Calculated properties

With DFT (r2SCAN), we obtain for F$_{6}$PdTlZn (Imma, no. 74) an energy above hull of 52 meV/atom, a cohesive energy of 3.40 eV/atom, a density of 5.65 g/cm³ and a formation energy with spin-orbit coupling of -1.940 eV/atom.

Calculations on Bi$_{2}$SnTe$_{4}$ (R-3m, no. 166) with r2SCAN+rVV10 yield an energy above hull of 0.0 meV/atom, a cohesive energy of 2.93 eV/atom, a density of 7.29 g/cm³ and a formation energy with spin-orbit coupling of -0.219 eV/atom. Experimentally, Bi2SnTe4 (R-3m) has a density of 7.49 g/cm³ (trigonal, calculated from lattice parameters) and a formation enthalpy of -170.5 kJ/mol, or -0.2524 eV/atom (298 K, EMF).

With DFT (r2SCAN), we obtain for C$_{4}$Cd$_{3}$O$_{12}$Sr (R32, no. 155) an energy above hull of 28 meV/atom, a cohesive energy of 5.20 eV/atom and a density of 4.45 g/cm³.

With DFT (r2SCAN), we obtain for Ba$_{2}$CsIO$_{6}$ (R-3, no. 148) an energy above hull of 77 meV/atom, a cohesive energy of 4.15 eV/atom, a density of 5.63 g/cm³ and a formation energy with spin-orbit coupling of -1.834 eV/atom.

Calculations on CaCs$_{2}$F$_{5}$Rb (Immm, no. 71) with DFT (r2SCAN) yield an energy above hull of 49 meV/atom, a cohesive energy of 4.26 eV/atom and a density of 4.01 g/cm³.

Calculations on K$_{2}$O$_{9}$Si$_{4}$ (P-1, no. 2) with DFT (r2SCAN) yield an energy above hull of 0.0 meV/atom, a cohesive energy of 5.92 eV/atom and a density of 2.35 g/cm³. Measurements on K2O9Si4 (phase not stated) find a density of 2.335 g/cm³.

With r2SCAN+rVV10, we obtain for GaSnI2Br (Cmcm) an energy above hull of 73 meV/atom, a cohesive energy of 2.68 eV/atom, a density of 4.95 g/cm³ and a formation energy with spin-orbit coupling of -0.485 eV/atom.

Calculations on GaInN$_{2}$ (Pmc2$_{1}$, no. 26) with DFT (r2SCAN) yield an energy above hull of 33 meV/atom, a cohesive energy of 4.05 eV/atom and a density of 6.61 g/cm³.

With DFT (r2SCAN), we obtain for Ra2Ca(BO3)2 (C2/m) an energy above hull of 0.0 meV/atom, a cohesive energy of 6.16 eV/atom, a density of 6.34 g/cm³ and a formation energy with spin-orbit coupling of -3.033 eV/atom.

With r2SCAN+rVV10, we obtain for Br$_{4}$RbSnTl (I4mm, no. 107) an energy above hull of 91 meV/atom, a cohesive energy of 2.93 eV/atom, a density of 4.43 g/cm³ and a formation energy with spin-orbit coupling of -1.106 eV/atom.

With DFT (r2SCAN), we obtain for Ag$_{2}$S$_{2}$Se$_{2}$SiSr (C2, no. 5) an energy above hull of 22 meV/atom, a cohesive energy of 3.84 eV/atom and a density of 4.87 g/cm³.

Calculations on Sr(BF4)Br (Pmn21) with DFT (r2SCAN) yield an energy above hull of 14 meV/atom, a cohesive energy of 5.07 eV/atom and a density of 3.90 g/cm³.

With r2SCAN+U, we obtain for Co$_{2}$K$_{2}$O$_{6}$Pa (P1, no. 1) an energy above hull of 131 meV/atom, a density of 4.74 g/cm³ and a formation energy with spin-orbit coupling of -2.199 eV/atom.

Calculations on Fe$_{3}$O$_{8}$Si$_{2}$ (P2$_{1}$/c, no. 14) with r2SCAN+U yield an energy above hull of 44 meV/atom and a density of 4.08 g/cm³. Experiment gives it a density of 4.09 g/cm³ (laihunite).

Calculations on GeS (P4$_{2}$/mnm, no. 136) with DFT (r2SCAN) yield an energy above hull of 146 meV/atom, a cohesive energy of 3.57 eV/atom and a density of 4.17 g/cm³. Measurements on GeS (Pnma) find a cohesive energy of 715 kJ/mol, or 3.71 eV per atom (heats of formation). Measurements on GeS (amorphous) find a density of 3.31 g/cm³ (freshly precipitated powder).

With DFT (r2SCAN), we obtain for AsIrP (P2$_{1}$/c, no. 14) an energy above hull of 77 meV/atom, a cohesive energy of 5.10 eV/atom, a density of 10.07 g/cm³ and a formation energy with spin-orbit coupling of -0.632 eV/atom.